Within PBE, Ca5SbAs2 (I4/mcm) is found to have a cell volume V of 907.2 Å³, a number of atoms in the cell of 32 and a volume per atom of 28.35 Å³.
AlGaIn2As4 (P-4m2) was studied in LDA, where its cell volume V equals 197.9 Å³, its number of formula units Z equals 1 and its volume per atom equals 24.74 Å³.
Au2Ca3Ge3 (Cmcm) was studied in r2SCAN, where its cell volume V (32 atoms) equals 707.2 Å³.
Within LDA, Al3YSb4 (Pmm2) is found to have a cell volume V (Z = 1) of 229.3 Å³.
Within vdW-DF3-opt2, Mn2BaAs2 (I4/mmm) is found to have a cell volume V of 215.5 Å³, a number of atoms in the cell of 10 and a volume per atom of 21.55 Å³.
Within r2SCAN, Ca3Al4Ga2 (P-62m) is found to have a cell volume V (9 atoms) of 194.9 Å³.
V3Si5Ge (C2) was studied in MACE-MPA-0 (machine-learned potential), where its cell volume V equals 232.9 Å³ and its number of formula units Z equals 2.
Within PBE, Mo2W (I4/mmm) is found to have a cell volume V of 95.62 Å³ and a number of atoms in the cell of 6.
Within PET-MAD-S 1.6 (machine-learned potential), chalcopyrite CdGeAs2 (I-42d) is found to have a cell volume V of 404.3 Å³ and a number of atoms in the cell of 16.
Within r2SCAN, Mg2ZnN2 (Ibam) is found to have a cell volume V (20 atoms) of 266.2 Å³.
Sc6V6C2NH (Ima2) was studied in r2SCAN, where its cell volume V (Z = 4) equals 1000 Å³ and its volume per atom equals 15.63 Å³.
Within r2SCAN, SnHfO4 (C2/m) is found to have a cell volume V (Z = 4) of 341.9 Å³.